[hybrid DFT (HSE06)] CaH2F4(010) [Fddd, orthorhombic], film thickness 10.1 Å: distance between the film's outermost nuclei = 9.019 Å, shortest distance between two atoms = 1.027 Å